orthorhombic YZr2Sn [Cmcm] by r2SCAN+rVV10 => density 6.35 g/cm³, energy above competing phases -10 meV/atom, cohesive energy 5.48 eV/atom, states at Fermi level 0.50 per eV per atom